Calculated properties

Q: What does DFT (r2SCAN) give for Li$_{2}$ScZn$_{4}$ (I4/mmm)?
A: The volume is 15.3 Å³/atom.

Task: estimate the PBEsol+U+SOC result for FeCuC5N6O (I4mm).
Answer: net moment 0.07 μB/atom

Task: estimate the r²SCAN+rVV10 result for C$_{7}$H$_{8}$ClNO$_{3}$S (Cc).
Answer: energy above hull 217 meV/atom, cohesive energy 4.69 eV/atom and density 1.76 g/cm³

Task: estimate the DFT (r2SCAN) result for MnNi$_{7}$ (Fm-3m).
Answer: site moments (Mn) 3.51 μB

Q: What does DFT (r2SCAN) give for La$_{2}$Co$_{2}$Sn (Cmmm)?
A: The plasma frequency is 2.78 eV, the rms Fermi velocity is 3.34 ×10⁵ m/s, the resistivity times mean free path is 23.1 ×10⁻¹⁶ Ω m², the lowest plasma frequency is 1.87 eV, the highest plasma frequency is 3.53 eV and the resistivity times mean free path along best axis is 15.9 ×10⁻¹⁶ Ω m².

Task: estimate the r²SCAN+U result for KCuCl$_{2}$F (I4/mcm).
Answer: net moment 0.00 μB/atom

Task: estimate the r²SCAN+U result for Mg$_{2}$TaVO$_{6}$ (R3).
Answer: mean electron mass 16.00 m_e

Q: What does DFT (r2SCAN) give for Na4WO5 (P21/c)?
A: The energy of formation is -2.19 eV/atom.